| formula | symmetry | theory | result |
|---|---|---|---|
| NbRhPt₄ | C2/m, #12 | DFT-r2SCAN | interband ε2 (0.5 eV) 135; interband ε2 (0.75 eV) 86; interband ε2 (1 eV) 53; interband ε2 (1.25 eV) 42; interband ε2 (1.5 eV) 39; interband ε2 (2 eV) 33 |
| caesium thiocyanate | Pnma, #62 | r2SCAN+rVV10 | field gradient Vzz (N) -4.68 ×10²¹ V/m²; field gradient's asymmetry (N) 0.05; quadrupole coupling size (N) 2.31 MHz; highest NQR line (N) 1.76 MHz; field gradient Vzz (S) 21.2 ×10²¹ V/m²; field gradient's asymmetry (S) 0.07 |